DFT results

formula	functional	m_spin(Ti) [Bohr magnetons]	m_spin(Fe) [Bohr magnetons]
CsCl-type TiFe	rVV10	0.00	0.00